formula & space group & theory & result \\
\hline
triclinic C₂₀H₃₆N₂O₄ & P-1, triclinic & r2SCAN+rVV10 & unit cell volume 502.2 Å³; number of atoms in the cell 62 \\
orthorhombic BCV₂ & Amm2, orthorhombic & PBEsol & unit cell volume 67.41 Å³; number of formula units Z 2 \\
Al2TaN3O & Immm & r²SCAN & unit cell volume (Z = 2) 168.2 Å³; volume per atom 12.02 Å³ \\
MgO & Fm-3m & BLYP & unit cell volume 78.08 Å³; number of formula units Z 4 \\
hexagonal BeP₂Sc₂Se & P-6m2, hexagonal & r²SCAN & unit cell volume 134.1 Å³; number of atoms in the cell 6 \\
Bi4SeS & P-3m1 & optPBE-vdW & unit cell volume 377.4 Å³; number of formula units Z 2 \\
orthorhombic Al₄Ir₃Pt₉ & Amm2, orthorhombic & r²SCAN & unit cell volume 466.5 Å³; number of formula units Z 2; volume per atom 14.58 Å³ \\
trigonal silver fulminate (AgCNO) & - & r2SCAN+rVV10 & unit cell volume (hexagonal axes, 72 atoms) 1143 Å³; volume per atom 15.87 Å³ \\
triclinic Cu₃IrO₅ & P-1, triclinic & r²SCAN & unit cell volume 199.1 Å³; number of atoms in the cell 18 \\
cubic B₃InP₄ & P-43m, cubic & PET-OMAD-S (machine-learned potential) & unit cell volume (8 atoms) 116.9 Å³ \\
cubic BrF₆Rb₂Te & Fm-3m, cubic & optB88-vdW & unit cell volume 942.5 Å³; number of formula units Z 4 \\
MgZnS2 & R3m & r²SCAN & unit cell volume (hexagonal axes, 12 atoms) 252.5 Å³ \\
tetragonal Al₅CuMoW & P4/mmm, tetragonal & LDA & unit cell volume 112.7 Å³; number of atoms in the cell 8 \\
orthorhombic Ca₂GeZn₃ & Pmc2₁, orthorhombic & r²SCAN & unit cell volume 245.4 Å³; number of formula units Z 2; volume per atom 20.45 Å³ \\
Bi2Sb2STe5 & P2/m & HSE06+D3 & unit cell volume 318.6 Å³; number of atoms in the cell 10 \\
monoclinic Mg₂O₅Zn₃ & Cm, monoclinic & PBEsol & unit cell volume 237.0 Å³; number of formula units Z 2 \\
tetragonal BiGeSbTe₄ & I-4m2, tetragonal & PBE & unit cell volume 474.5 Å³; number of formula units Z 2 \\
monoclinic MgO₆Zn₅ & Cm, monoclinic & PBE & unit cell volume 296.8 Å³; number of atoms in the cell 24 \\
zinc-blende magnesium selenide & - & PBEsol & unit cell volume (8 atoms) 209.3 Å³; volume per atom 26.16 Å³ \\
cubic In₃Te₄ & Fd-3m, cubic & PBE & unit cell volume (56 atoms) 1974 Å³; volume per atom 35.26 Å³ \\
hexagonal N₃NbTa₂ & P-62m, hexagonal & PET-OMAD-S (machine-learned potential) & unit cell volume 67.50 Å³; number of formula units Z 1; volume per atom 11.25 Å³ \\
CdZn3S4 & Amm2 & r²SCAN & unit cell volume 335.2 Å³; number of atoms in the cell 16 \\
monoclinic BInN₂ & Cm, monoclinic & r²SCAN & unit cell volume 181.6 Å³; number of formula units Z 4 \\
defect chalcopyrite cadmium aluminum selenide & - & PBEsol+D3 & unit cell volume 348.8 Å³; number of atoms in the cell 14 \\